First-principles data

Al₈Cu₂Eu₄NiPt (space group Cm, no. 8) was studied in DFT (PBEsol), where its unit-cell volume (Z = 2) equals 616.4 Å³.
Within r2SCAN+rVV10, sodium nickel telluride (Na₂NiTe₂) (space group C2/m, no. 12) is found to have a unit-cell volume (10 atoms) of 263.0 Å³ and a volume per atom of 26.30 Å³.
Within r2SCAN+D3(BJ)-ATM, V2Ga (space group Cmcm) is found to have a unit-cell volume (12 atoms) of 161.3 Å³.
Within DFT (r2SCAN), Pd is found to have a unit-cell volume of 59.88 Å³, a number of atoms in the cell of 4 and a volume per atom of 14.97 Å³.
Within DFT (PBEsol), pyrochlore Cd₂O₇Ta₂ is found to have a unit-cell volume of 1123 Å³, a number of atoms in the cell of 88 and a volume per atom of 12.76 Å³.
Within DFT (r2SCAN), Ir3Cu5 (space group R-3m) is found to have a unit-cell volume (hexagonal axes) of 306.7 Å³, a number of atoms in the cell of 24 and a volume per atom of 12.78 Å³.
Within PBE+D3, carobbiite (FK) is found to have a unit-cell volume of 156.0 Å³ and a number of formula units Z of 4.
Within MACE-MPA-0 (machine-learned potential), Ge₅Si (space group Imm2, no. 44) is found to have a unit-cell volume of 273.2 Å³ and a number of atoms in the cell of 12.
the Ba-Ga compound BaGa₄ (space group I4/mmm, no. 139) was studied in r2SCAN+D3(BJ), where its unit-cell volume (10 atoms) equals 221.3 Å³.
Within r2SCAN+rVV10, Fe2ZrBr10 (space group C2/m) is found to have a unit-cell volume (Z = 2) of 746.7 Å³ and a volume per atom of 28.72 Å³.
B₄Fe₃GdO₁₂ (space group R32, no. 155) was studied in DFT (r2SCAN), where its unit-cell volume (hexagonal axes, 60 atoms) equals 601.8 Å³ and its volume per atom equals 10.03 Å³.
Within PET-MAD-S 1.6 (machine-learned potential), the Pt-Au-Cu compound Pt₃Au₂Cu (space group C2/m, no. 12) is found to have a unit-cell volume (Z = 2) of 185.2 Å³ and a volume per atom of 15.43 Å³.
Within DFT (r2SCAN), RuAsTe (space group P21/c) is found to have a unit-cell volume of 239.2 Å³ and a number of atoms in the cell of 12.
Within r2SCAN+D4, Cl₆P (space group P1̄, no. 2) is found to have a unit-cell volume (Z = 2) of 394.7 Å³ and a volume per atom of 28.19 Å³.
Within r2SCAN+U, zinc nickel oxide (ZnNi₉O₁₀) (space group P1̄, no. 2) is found to have a unit-cell volume (20 atoms) of 184.2 Å³.
Al₂MoO₈Sb (space group Cmmm, no. 65) was studied in DFT (PBEsol) (remark: not the ground state), where its unit-cell volume (Z = 2) equals 244.1 Å³ and its volume per atom equals 10.17 Å³.
Within DFT (r2SCAN), cesium sodium rhenium oxide (CsNaRe₂O₈) (space group P3̄m1, no. 164) is found to have a unit-cell volume of 254.5 Å³, a number of formula units Z of 1 and a volume per atom of 21.21 Å³.
barium strontium titanium oxide (BaSrTi₂O₆) (space group Fm3̄m, no. 225) was studied in PET-OMat-S (machine-learned potential), where its unit-cell volume equals 508.1 Å³, its number of atoms in the cell equals 40 and its volume per atom equals 12.70 Å³.
the Co-Au-In compound CoAuIn₃ (space group P3m1, no. 156) was studied in optB86b-vdW, where its unit-cell volume (Z = 1) equals 98.62 Å³ and its volume per atom equals 19.72 Å³.
Zr8Co2NiPd (space group P422) was studied in hybrid DFT (HSE06), where its unit-cell volume (Z = 1) equals 223.7 Å³ and its volume per atom equals 18.64 Å³.
Within r2SCAN+rVV10, MoO₂Cl₂·H₂O (space group Pmn2₁, no. 31) is found to have a unit-cell volume (Z = 2) of 239.8 Å³.
Cu₂LaO₂Se₂Y (space group P4mm, no. 99) was studied in DFT (r2SCAN), where its unit-cell volume (Z = 1) equals 138.1 Å³.
the Rh-Co-Al compound Rh₃CoAl₄ (space group P4/mmm, no. 123) was studied in DFT (r2SCAN), where its unit-cell volume (8 atoms) equals 102.1 Å³.
Within DFT (r2SCAN), the Lu-Ni-Rh compound Lu₃NiRh₂ (space group P4/mmm, no. 123) is found to have a unit-cell volume (Z = 1) of 109.4 Å³ and a volume per atom of 18.23 Å³.
sodium calcium gallium oxide (NaCa₂GaO₄) (space group I4̄2m, no. 121) was studied in HSE12, where its unit-cell volume (Z = 2) equals 239.9 Å³.
Within DFT (r2SCAN), SrCa3Si4 (space group Pmm2) is found to have a unit-cell volume (8 atoms) of 197.5 Å³.
Ba2SrS3 (space group P-3m1) was studied in PET-MAD-S 1.6+D3(BJ) (machine-learned potential), where its unit-cell volume equals 184.4 Å³ and its number of atoms in the cell equals 6.
Within SevenNet-0 (machine-learned potential), copper cadmium indium sulfide (CuCd₂InS₄) (space group I4̄2m, no. 121) is found to have a unit-cell volume of 384.2 Å³ and a number of formula units Z of 2.
the Sr-Cu-Sn compound SrCuSn (space group P6₃/mmc, no. 194) was studied in DFT (LDA), where its unit-cell volume equals 152.2 Å³, its number of atoms in the cell equals 6 and its volume per atom equals 25.37 Å³.
the Ni-Cu compound NiCu₃ (space group Cmmm, no. 65) was studied in AM05, where its unit-cell volume (Z = 2) equals 87.90 Å³.
Within DFT (PBEsol), AsOsSe (space group P2₁/c, no. 14) is found to have a unit-cell volume (12 atoms) of 210.6 Å³.
Within GFN1-xTB (tight binding), AsGa₆P₅ (space group Cm, no. 8) is found to have a unit-cell volume (Z = 2) of 545.3 Å³.